{"compound": "Cr1 O5 P1", "space_group": "P4/n, tetragonal", "method": "r2SCAN+U+rVV10", "magnetic moment per formula unit [μB]": 1.00}